Q: What does r2SCAN+D3(BJ) give for C2H2O4 [P21/c] (at 1 GPa) (remark: without LO-TO splitting)?
A: The highest optical phonon frequency at Γ is 2849 cm⁻¹.

Task: estimate the r2SCAN result for CsAsO3 [P2_1/c, no. 14].
Answer: total magnetic moment per atom 0.0 μ_B/atom